Computed values

compound & space group & case & theory & remark & result \\
\hline
zinc-blende cadmium telluride & F-43m, cubic & V$_{\mathrm{Cd}}$ & DFT (r2SCAN) & - & metastable transition level above valence band (0/-1) 0.14 eV; metastable transition level above valence band (-1/-2) 0.32 eV \\
Hg2Tl6Sb & P-62m & - & DFT (r2SCAN) & - & computed band gap with spin-orbit coupling 0.00 eV \\
Ag$_2$In$_2$Se$_3$S & C2, monoclinic & - & DFT (PBEsol) & - & transverse speed of sound in a polycrystal 1.617 km/s; elastic Debye temperature 182.5 K \\
Heusler MnCo2Si & Fm-3m & Mg substituting for Si, 1 in 8 & DFT (r2SCAN) & - & substitution energy 2.38 eV \\
Pd$_2$Cu$_2$AgAu$_2$ & C2/m, monoclinic & - & DFT (r2SCAN) & - & field gradient Vzz (Pd) -0.67 ×10²¹ V/m²; field gradient's asymmetry (Pd) 0.96; quadrupole coupling size (Pd) 10.6 MHz; highest NQR line (Pd) 2.83 MHz; field gradient Vzz (Cu) 1.25 ×10²¹ V/m²; field gradient's asymmetry (Cu) 0.18 \\
KMnCl3 & P21/m & - & hybrid DFT (HSE06) & not the ground state & computed band gap 4.96 eV \\
BiCu₂O₇Sr₂Y & Ima2, no. 46 & - & DFT (r2SCAN) & - & electron mass (along b) 0.70 m_e; electron mass (along c) 0.71 m_e; electron mass (along a) 7.0 m_e \\
SbGaO$_3$ & P4mm, tetragonal & - & MS2 & - & electron effective mass 0.36 electron masses \\
C34H28O16 & P-1 & - & r2SCAN+rVV10 & - & energy above hull 240 meV/atom; cohesive energy 5.17 eV/atom; density 1.60 g/cm³ \\
YRh7 & Fm-3m & - & DFT (r2SCAN) & - & elastic constant (C11) 337 GPa; elastic constant (C12) 168 GPa; elastic constant (C44) 154 GPa \\
C$_{12}$H$_{14}$Cl$_4$N$_2$O$_2$U & P-1, triclinic & - & r2SCAN shifted to the HSE06 gap+SOC & - & refractive index at 589 nm (at 41° from c) 1.61; refractive index at 589 nm (at 31° from b) 1.81; refractive index at 589 nm (at 48° from a) 1.85 \\
Y2NiTiO6 & R3 & - & hybrid DFT (HSE06) & - & computed band gap 4.64 eV \\
Pt$_5$GaSi & P4/mmm, tetragonal & - & DFT (r2SCAN) & - & reflectance (450 nm) 61 %; reflectance (550 nm) 59 %; reflectance (633 nm) 61 %; reflectance (650 nm) 62 % \\
Mg$_3$O$_2$ & P4/nmm, tetragonal & - & DFT (r2SCAN) & - & density 2.96 g/cm³; energy above competing phases 27 meV/atom; cohesive energy 4.51 eV/atom; states at Fermi level 0.08 per eV per atom \\
K$_2$PdTeS & Imm2, orthorhombic & - & r2SCAN+rVV10 & - & electron effective mass 0.56 electron masses \\
ScCo$_4$Ga$_3$ & P4/mmm, tetragonal & - & r2SCAN+SOC & - & orbital moments (spins along c, Co) 0.029 μB \\
Ag2HgSiSe3Te & Cm & (010) surface, 16.7 Å film & hybrid DFT (HSE06) & - & computed smallest direct gap 1.468 eV \\
CuIn$_2$AsS$_2$ & I-4m2, tetragonal & - & hybrid DFT (HSE06) & - & computed least direct gap 0.64 eV; computed band gap with spin-orbit coupling 0.63 eV \\
HgZnSe$_2$ & Ima2, orthorhombic & - & PET-OMat-S (machine-learned potential) & - & energy relative to the R3m order -6.532 meV/atom \\
BaV$_8$O$_{21}$ & P-1, triclinic & - & r2SCAN shifted to the HSE06 gap & - & refractive index at 589 nm (at 20° from b) 2.29; refractive index at 589 nm (at 24° from c) 2.38; refractive index at 589 nm (at 21° from a) 2.45 \\
CaY$_3$Pt$_4$Zn$_2$ & C2, monoclinic & - & hybrid DFT (HSE06) & - & computed band gap 0.00 eV \\
rock-salt SnTe & Fm-3m & +3% uniaxial strain along [110], other dimensions held & HISS+SOC & - & energy relative to the unstrained cell 3.237 meV/atom; uniaxial stress, positive in tension 1.944 GPa \\
NiRuSi2 & P21 & 99Ru Mössbauer spectrum & DFT (r2SCAN) & - & isomer shift against Ru metal (Ru) -0.39 mm/s; quadrupole coupling (Ru) -0.14 mm/s; field gradient Vzz (Ru) -1.77 ×10²¹ V/m²; field gradient's asymmetry (Ru) 0.65 \\
LaAu$_3$Al$_3$ & Pmmn, orthorhombic & - & DFT (r2SCAN) & - & wavelength (dip in reflectance) 510 nm; reflectance (dip in reflectance) 48 % \\